When the magnesium–vacancy pair in diamond (carbon) is calculated with hybrid DFT (HSE06), the binding energy (positive if they attract) (Mg_C(+1) + v_C(0) → Mg_C–v_C(+1)) is 7.93 eV, the binding energy (positive if they attract) (Mg_C(0) + v_C(0) → Mg_C–v_C(0)) is 8.89 eV, the binding energy (positive if they attract) (Mg_C(-1) + v_C(0) → Mg_C–v_C(-1)) is 8.65 eV and the binding energy (positive if they attract) (Mg_C(-1) + v_C(-1) → Mg_C–v_C(-2)) is 7.82 eV. When a vacancy on the lanthanum sublattice adjacent to a zirconium-on-lanthanum substitution in hexagonal lanthanum oxide is calculated with DFT (r2SCAN) (remark: the host may rearrange around Zr_La–v_La(-4); Zr_La–v_La(-4) may not be converged), the binding energy (positive if they attract) (Zr_La(-1) + v_La(-3) → Zr_La–v_La(-4)) is 0.10 eV. We ran hybrid DFT (HSE06) on a tin-on-indium substitution adjacent to a silicon-on-indium substitution in bixbyite indium oxide and found that its binding energy (positive if they attract) (Si_In(+1) + Sn_In(+1) → Si_In–Sn_In(+2)) is -0.26 eV. We ran DFT (r2SCAN) on an interstitial oxygen atom adjacent to a nitrogen-on-carbon substitution in 4H-silicon carbide and found that its binding energy (positive if they attract) (N_C(+1) + O_i(0) → N_C–O_i(+1)) is 0.38 eV and its binding energy (positive if they attract) (N_C(+1) + O_i(-2) → N_C–O_i(-1)) is 1.58 eV. We ran hybrid DFT (HSE06) on a titanium-on-silicon substitution adjacent to a silicon-on-nitrogen antisite defect in beta-silicon nitride (remark: some electrons of Si_N–Ti_Si(-3) may be the host's own) and found that its binding energy (positive if they attract) (Si_N(-1) + Ti_Si(-2) → Si_N–Ti_Si(-3)) is -0.32 eV. We ran hybrid DFT (HSE06) on an interstitial hydrogen atom adjacent to a hafnium-on-silicon substitution in α-quartz silica (space group No. 154) and found that its binding energy (positive if they attract) (Hf_Si(0) + H_i(+1) → Hf_Si–H_i(+1)) is 0.27 eV and its binding energy (positive if they attract) (Hf_Si(0) + H_i(-1) → Hf_Si–H_i(-1)) is 0.78 eV. We ran hybrid DFT (HSE06) on a scandium-on-gallium substitution adjacent to a boron-on-gallium substitution in wurtzite gallium nitride and found that its binding energy (positive if they attract) (B_Ga(+1) + Sc_Ga(0) → B_Ga–Sc_Ga(+1)) is 0.46 eV and its binding energy (positive if they attract) (B_Ga(0) + Sc_Ga(0) → B_Ga–Sc_Ga(0)) is 0.13 eV. When a lanthanum-on-aluminum substitution adjacent to a fluorine-on-oxygen substitution in α-alumina (space group No. 167) is calculated with hybrid DFT (HSE06) (remark: some electrons of F_O–La_Al(-2) may be the host's own), the binding energy (positive if they attract) (F_O(-1) + La_Al(0) + e⁻ → F_O–La_Al(-2)) is 2.23 eV. When a cadmium-on-indium substitution adjacent to a beryllium-on-indium substitution in zinc-blende indium phosphide (space group No. 216) is calculated with hybrid DFT (HSE06) (remark: the host may rearrange around Be_In–Cd_In(0)), the binding energy (positive if they attract) (Fermi level at the valence band's top) is 0.49 eV and the binding energy (positive if they attract) (between neutral defects) is 0.49 eV. When a nitrogen-on-oxygen substitution adjacent to a nitrogen-on-oxygen substitution in hafnium silicate (HfSiO₄) (space group No. 141) is calculated with hybrid DFT (HSE06) (remark: the host may rearrange around N_O–N_O(+3); N_O(+5) may not be converged; the host may rearrange around N_O(+5)), the binding energy (positive if they attract) (Fermi level at the valence band's top) is -3.11 eV. We ran PBE0 on O on N's site next to a vacancy of N in BN (space group F-43m) (remark: O_N–v_N can rearrange into a lower defect; v_N can rearrange into a lower defect) and found that its binding energy (positive if they attract) (O_N(+1) + v_N(+1) → O_N–v_N(+2)) is -0.73 eV and its binding energy (positive if they attract) (O_N(+1) + v_N(-1) → O_N–v_N(0)) is 2.56 eV. We ran hybrid DFT (HSE06) on Bi on Si's site next to interstitial C in diamond cubic Si (space group Fd-3m) (remark: the host may rearrange around Bi_Si–C_i(-1)) and found that its binding energy (positive if they attract) (Fermi level at the conduction band's bottom) is 1.14 eV.